First-principles data

Crystal, Symmetry, Method, Cell volume V [Å³], Number of atoms in the cell
NiHg4, #229, r²SCAN, 224.2, 10